Simulation summary

According to DFT-r2SCAN, Sc$_2$Fe$_3$Ga (space group R-3m) has a volume of the conventional unit cell (hexagonal axes) of 273.4 Å³ and a number of atoms in the cell of 18.
At the DFT-r2SCAN level, La2AgAuSi2 (space group P-6m2) shows a volume of the conventional unit cell (Z = 1) of 141.2 Å³.
At the DFT-r2SCAN level, BaRh$_3$ (space group R-3m) shows a volume of the conventional unit cell (hexagonal axes) of 696.2 Å³ and a number of atoms in the cell of 36.
At the DFT-PBEsol level, Sr$_3$CaO$_{12}$ (space group C2) shows a volume of the conventional unit cell of 435.1 Å³ and a number of formula units Z of 2.
According to DFT-r2SCAN, YCoIr (space group Imma) has a volume of the conventional unit cell (12 atoms) of 201.7 Å³.
According to DFT-PBE, SrSnO3 (space group P4/mbm) has a volume of the conventional unit cell (Z = 2) of 138.0 Å³ and a volume per atom of 13.80 Å³.
According to DFT-PBEsol, WNb$_5$Al$_2$ (space group P-4m2) has a volume of the conventional unit cell (8 atoms) of 133.4 Å³ and a volume per atom of 16.68 Å³.
According to DFT-HSE06, ScGa3O6 (space group P-1) has a volume of the conventional unit cell of 223.2 Å³ and a number of atoms in the cell of 20.
At the DFT-PBE level, HfTaO$_4$ (space group I4$_1$/a) shows a volume of the conventional unit cell of 268.2 Å³ and a number of formula units Z of 4.
At the DFT-HSE06 level, LiSnN (space group P63mc) shows a volume of the conventional unit cell (Z = 2) of 90.30 Å³.
At the DFT-r2SCAN level, Pd18P23S13 (space group P1) shows a volume of the conventional unit cell of 978.5 Å³ and a number of formula units Z of 1.
According to SevenNet-l3i5 (machine-learned potential), Li2TaNbO6 (space group P4/mmm) has a volume of the conventional unit cell of 125.5 Å³ and a number of atoms in the cell of 10.
According to DFT-PBEsol, Ag$_2$ZnSiSSe$_3$ (space group Cm) has a volume of the conventional unit cell of 361.7 Å³, a number of formula units Z of 2 and a volume per atom of 22.61 Å³.
According to DFT-r2SCAN, Al2AsSb (space group I-42d) has a volume of the conventional unit cell (16 atoms) of 416.1 Å³ and a volume per atom of 26.00 Å³.
According to PET-OMat-S+D3(BJ) (machine-learned potential), In$_2$AlGaSSe$_3$ (space group Cm) has a volume of the conventional unit cell of 414.0 Å³ and a number of formula units Z of 2.
At the DFT-PBEsol level, MoAs$_2$ (space group Cmc2$_1$) shows a volume of the conventional unit cell of 200.4 Å³ and a number of atoms in the cell of 12.
According to DFT-r2SCAN, Al$_5$P$_2$As$_2$N (space group R3m) has a volume of the conventional unit cell (hexagonal axes, 30 atoms) of 578.2 Å³.
At the DFT-PBEsol level, Ba$_3$P (space group P6$_3$/mcm) shows a volume of the conventional unit cell (8 atoms) of 431.0 Å³.
At the r2SCAN+U level, Li2CoSnO4 (space group P2/m) shows a volume of the conventional unit cell of 79.44 Å³ and a number of atoms in the cell of 8.
According to PET-OMat-S (machine-learned potential), GaAl$_2$As$_2$Sb (space group P3m1) has a volume of the conventional unit cell (6 atoms) of 154.9 Å³.
According to PET-MAD-S 1.6 (machine-learned potential), CuAgHgSnS$_4$ (space group I-4) has a volume of the conventional unit cell of 367.5 Å³ and a number of atoms in the cell of 16.
According to r2SCAN+rVV10, Rb$_4$CdSb$_2$ (space group R-3m) has a volume of the conventional unit cell (hexagonal axes) of 1023 Å³, a number of atoms in the cell of 21 and a volume per atom of 48.71 Å³.
At the r2SCAN+rVV10 level, Eu2BS3Br (space group P21/m) shows a volume of the conventional unit cell of 320.6 Å³ and a number of atoms in the cell of 14.
At the DFT-r2SCAN level, Ta$_3$N$_2$ (space group Pbcn) shows a volume of the conventional unit cell of 246.2 Å³, a number of atoms in the cell of 20 and a volume per atom of 12.31 Å³.
At the r2SCAN+rVV10 level, SnWO$_4$ (space group P2$_1$/c) shows a volume of the conventional unit cell (Z = 4) of 376.3 Å³.
According to DFT-r2SCAN, Li$_2$Se (space group I4/mmm) has a volume of the conventional unit cell of 529.5 Å³ and a number of atoms in the cell of 30.
At the r2SCAN+rVV10 level, Cs2NaRhI6 (space group Fm-3m) shows a volume of the conventional unit cell of 1547 Å³ and a number of formula units Z of 4.
At the SevenNet-l3i5 (machine-learned potential) level, LaScO$_3$ (space group P3m1) shows a volume of the conventional unit cell (Z = 1) of 71.22 Å³ and a volume per atom of 14.24 Å³.
At the DFT-PBEsol level, SrLa (space group P-6m2) shows a volume of the conventional unit cell of 82.69 Å³, a number of atoms in the cell of 2 and a volume per atom of 41.35 Å³.
According to vdW-DF3-opt2, ordered Mg$_{0.5}$Zn$_{0.5}$I (space group P6$_3$/mmc) has a volume of the conventional unit cell (8 atoms) of 322.8 Å³.
According to DFT-r2SCAN, Pt$_3$Cu$_4$Zn (space group Immm) has a volume of the conventional unit cell (16 atoms) of 210.7 Å³.
According to DFT-PBEsol, CdTe (space group P6$_4$22) has a volume of the conventional unit cell (Z = 3) of 182.7 Å³ and a volume per atom of 30.45 Å³.